First-principles data

crystal  symmetry  system  functional  remark  result
tetragonal Hf2Si  I4/mcm  absolute temperature 600 K  r²SCAN  metallic, and in good metals electrons carry most of the heat; by r2SCAN, their part is 32 W/(m K) at 300 K; the lattice part leaves out scattering by electrons, so may be too high  lattice thermal conductivity 21 W/(m K); isotopically pure lattice thermal conductivity 22 W/(m K); lattice thermal conductivity in 100 nm grains 11 W/(m K); lattice thermal diffusivity 9.4 mm²/s; isochoric heat capacity 2.19 MJ/(m³ K); heat capacity weighted anharmonic linewidth percent of frequency 0.50
orthorhombic Ba3BAsS7  Pnma  absolute temperature 300 K  r2SCAN+rVV10  -  lattice thermal conductivity 0.54 W/(m K); isotopically pure lattice thermal conductivity 0.55 W/(m K); lattice thermal conductivity in 100 nm grains 0.49 W/(m K); lattice thermal diffusivity 0.38 mm²/s; isochoric heat capacity 1.40 MJ/(m³ K); heat capacity weighted anharmonic linewidth percent of frequency 5.4
tetragonal AgCuZnSiTe4  I-4  absolute temperature 300 K  r2SCAN+rVV10  -  lattice thermal conductivity (a) 3.0 W/(m K); lattice thermal conductivity (b) 3.0 W/(m K); lattice thermal conductivity (c) 2.3 W/(m K)
tetragonal Ag2CdSiTe4  I-42m  absolute temperature 300 K  r2SCAN+rVV10  -  lattice thermal conductivity (a) 0.83 W/(m K); lattice thermal conductivity (b) 0.83 W/(m K); lattice thermal conductivity (c) 0.63 W/(m K)
monoclinic Ba2CaAg2S4  C2/m  absolute temperature 300 K  r2SCAN+rVV10  -  lattice thermal conductivity 1.2 W/(m K); isotopically pure lattice thermal conductivity 1.2 W/(m K); lattice thermal conductivity in 100 nm grains 0.87 W/(m K); lattice thermal diffusivity 0.71 mm²/s; isochoric heat capacity 1.63 MJ/(m³ K); heat capacity weighted anharmonic linewidth percent of frequency 5.3
huntite-type NdAl3(BO3)4  -  absolute temperature 300 K  r²SCAN  -  lattice thermal conductivity 10 W/(m K); isotopically pure lattice thermal conductivity 10 W/(m K); lattice thermal conductivity in 100 nm grains 7.5 W/(m K); lattice thermal diffusivity 3.8 mm²/s; isochoric heat capacity 2.65 MJ/(m³ K); heat capacity weighted anharmonic linewidth percent of frequency 1.0
BiGa2Al(BO3)4  C2  at 300 K  r²SCAN  -  lattice thermal conductivity 6.4 W/(m K); isotopically pure lattice thermal conductivity 6.4 W/(m K); lattice thermal conductivity in 100 nm grains 4.7 W/(m K); lattice thermal diffusivity 2.4 mm²/s; isochoric heat capacity 2.68 MJ/(m³ K); heat capacity weighted anharmonic linewidth percent of frequency 1.5
BaSr2As4  Fdd2  at 600 K  r2SCAN+rVV10  -  lattice thermal conductivity 0.75 W/(m K); isotopically pure lattice thermal conductivity 0.75 W/(m K); lattice thermal conductivity in 100 nm grains 0.64 W/(m K); lattice thermal diffusivity 0.55 mm²/s; isochoric heat capacity 1.38 MJ/(m³ K); heat capacity weighted anharmonic linewidth percent of frequency 4.6
trigonal RbAu3S2  P-3m1  absolute temperature 300 K  r2SCAN+rVV10  -  lattice thermal conductivity 0.45 W/(m K); isotopically pure lattice thermal conductivity 0.45 W/(m K); lattice thermal conductivity in 100 nm grains 0.41 W/(m K); lattice thermal diffusivity 0.30 mm²/s; isochoric heat capacity 1.48 MJ/(m³ K); heat capacity weighted anharmonic linewidth percent of frequency 5.2
rhombohedral HfP2Se6  R3  absolute temperature 300 K  r2SCAN+rVV10  -  lattice thermal conductivity (a) 3.4 W/(m K); lattice thermal conductivity (b) 3.4 W/(m K); lattice thermal conductivity (c) 0.91 W/(m K)
cubic MgZn7Se8  F-43m  absolute temperature 600 K  r²SCAN  -  lattice thermal conductivity 5.8 W/(m K); isotopically pure lattice thermal conductivity 5.9 W/(m K); lattice thermal conductivity in 100 nm grains 3.5 W/(m K); lattice thermal diffusivity 3.3 mm²/s; isochoric heat capacity 1.76 MJ/(m³ K); heat capacity weighted anharmonic linewidth percent of frequency 2.6
Sc(TeO3)F  Pnna  at 600 K  r²SCAN  -  lattice thermal conductivity 1.7 W/(m K); isotopically pure lattice thermal conductivity 1.7 W/(m K); lattice thermal conductivity in 100 nm grains 1.6 W/(m K); lattice thermal diffusivity 0.64 mm²/s; isochoric heat capacity 2.61 MJ/(m³ K); heat capacity weighted anharmonic linewidth percent of frequency 6.3
normal spinel MnGa2O4  -  absolute temperature 600 K  r2SCAN+U  -  lattice thermal conductivity 7.4 W/(m K); isotopically pure lattice thermal conductivity 7.4 W/(m K); lattice thermal conductivity in 100 nm grains 4.8 W/(m K); lattice thermal diffusivity 2.1 mm²/s; isochoric heat capacity 3.57 MJ/(m³ K); heat capacity weighted anharmonic linewidth percent of frequency 4.2
FeB4O7  P21/m  at 600 K  r2SCAN+U  -  lattice thermal conductivity (a) 5.8 W/(m K); lattice thermal conductivity (b) 6.7 W/(m K); lattice thermal conductivity (c) 5.7 W/(m K)
trigonal SrAlRuO6  P312  absolute temperature 600 K  r²SCAN  -  lattice thermal conductivity 1.8 W/(m K); isotopically pure lattice thermal conductivity 1.8 W/(m K); lattice thermal conductivity in 100 nm grains 1.7 W/(m K); lattice thermal diffusivity 0.63 mm²/s; isochoric heat capacity 2.93 MJ/(m³ K); heat capacity weighted anharmonic linewidth percent of frequency 6.8
monoclinic PdSe2  P21/c  absolute temperature 600 K  r2SCAN+rVV10  -  lattice thermal conductivity (a) 1.8 W/(m K); lattice thermal conductivity (b) 5.5 W/(m K); lattice thermal conductivity (c) 8.4 W/(m K)